Calculated properties

MnPt6In (Fm-3m) by DFT-r2SCAN -> bulk modulus B 220 GPa
rhombohedral InIr3B (R-3m) by DFT-r2SCAN -> minimum Ir–B interatomic distance 2.14 angstrom, minimum Ir–In interatomic distance 2.80 angstrom
LaNbO4 (I41/a), neutral La vacancy, La-rich by DFT-r2SCAN -> ΔE_f without atomic relaxation 17.08 eV, change in total magnetic moment 1 Bohr magnetons
MgAg5Ga (P4/mmm) by DFT-r2SCAN -> resistivity–mean free path product along the worst axis 11.1 ×10⁻¹⁶ Ω m²
trigonal Zn2KCs3Cl8 (P-3m1) by r2SCAN+rVV10 -> average atomic basin volume of cesium from Bader analysis 40.5 Å3, average atomic basin volume of potassium from Bader analysis 18.8 Å3, average atomic basin volume of zinc from Bader analysis 12.5 Å3, average atomic basin volume of chlorine from Bader analysis 36.2 Å3
monoclinic Co2Te3Se (C2/m) by r2SCAN+rVV10 -> zz component of the Se electric-field-gradient tensor in its principal axis system 3.12 ×10²¹ V/m², EFG asymmetry parameter η at the Se site 0.51
hexagonal Co12Ca2P7 (P-6) by DFT-r2SCAN -> Ca 3d projected DOS at the Fermi level (states/eV per Ca atom) 0.11, Co 3d projected DOS at the Fermi level (states/eV per Co atom) 0.29, P 3p projected DOS at the Fermi level (states/eV per P atom) 0.10
ThCr2Si2-type Ba122(101) surface, 3.7 Å thick layer by DFT-PBEsol -> mean nearest-neighbour (NN) spacing 2.518 angstrom, slab thickness between the outermost nuclei 2.820 angstrom, shortest interatomic distance d_min 2.321 angstrom